Computed values

Tl4TiS4 (P21/c) by r2SCAN+rVV10 shifted to the HSE06 gap -> refractive index at 589 nm (nearly perpendicular to the ab plane) 2.91, refractive index at 589 nm (at 5° from a) 3.02, refractive index at 589 nm (along b) 3.06
Ag3NSeO3 (R3c), electrons by r2SCAN + SOC (remark: The undoped crystal's own electrons and holes change the coefficient by 10 μV/K or more up to 10¹⁸ per cm³ at 900 K, and the second set's often at heavier doping and lower temperature too. Those values hang on the gap, and on giving electrons and holes the same relaxation time. r2SCAN usually makes a gap too narrow. HSE06 gives these bands a gap of 1.84 eV) -> highest power factor over relaxation time (300 K) 2.9 ×10¹⁰ W/(m K² s), highest power factor over relaxation time (600 K) 7.9 ×10¹⁰ W/(m K² s), highest power factor over relaxation time (900 K) 14 ×10¹⁰ W/(m K² s)
MgCrRh14 (P4/mmm, No. 123) by DFT (r2SCAN) -> nearest neighbours (Rh–Rh) 2.66 Å, nearest neighbours (Cr–Rh) 2.69 Å, nearest neighbours (Mg–Rh) 2.69 Å
KPb2UBr8 (P2/m, No. 10) by r2SCAN+U -> formation energy -1.45 eV per atom
Tl7Ag36Te22 (Fm-3m, No. 225), neutral vacancy on the silver sublattice, Wyckoff position 96k (0.13, 0.13, 0.26), Ag-rich limit by r2SCAN+rVV10 -> unrelaxed formation energy 0.61 eV, change of net moment 0.0 μB
ZrInSn (Cmcm) by DFT (r2SCAN) -> shear modulus 52.7 GPa, Young's modulus 132 GPa, Poisson ratio 0.26, density 7.91 g/cm³, hydrostatic bulk modulus 88.7 GPa, universal anisotropy index 0.71
Sr3Fe2O4Cl2 (I4/mmm, No. 139) by r2SCAN+U -> isochoric specific heat at 298 K 0.476 J/(g K)
wurtzite AlN, V_Al-mediated Zr_Al diffusion, 2- charge state by DFT (r2SCAN) (remark: this method missed its lab check) -> migration barrier (in all three dimensions) 3.00 eV
CaNi4AsP2 (P4/mmm, No. 123) by hybrid DFT (HSE06) -> bulk modulus 144 GPa
KBaBi (P63/mmc) by r2SCAN+rVV10 -> density 5.34 g/cm³, energy above competing phases -62 meV/atom, cohesive energy 2.84 eV/atom
Nb2FeIr5 (Amm2) by DFT (r2SCAN) -> field gradient Vzz (Fe) -5.52 ×10²¹ V/m², field gradient's asymmetry (Fe) 0.47
Ca2Au2Sn (Immm, No. 71) by DFT (r2SCAN) -> interband ε2 (0.5 eV) 19, interband ε2 (0.75 eV) 21, interband ε2 (1 eV) 50, interband ε2 (1.25 eV) 57, interband ε2 (1.5 eV) 29, interband ε2 (2 eV) 14
1:2 ordered perovskite Ba3MgTa2O9, potassium substitutional on barium, Wyckoff position 2d (1/3, 2/3, 0.34), most favorable growth conditions for the defect by r2SCAN with HSE06 band edges (remark: further charges may be stable) -> formation energy with Fermi level in mid gap -0.40 eV
Ce2Ti2SiO9 (C2/m) by r2SCAN+U -> theoretical least direct gap 0.55 eV
CaOCl (C2/m, No. 12) by HSE06+BSE -> binding energy of the lowest direct exciton 3.049 eV
La3ZnAlS7 (P63), Al vacancy by r2SCAN with HSE06 band edges (remark: further charges may be stable) -> zero phonon line (hole capture at charge 0) 1.71 eV, relaxation energy (hole capture at charge 0) 1.16 eV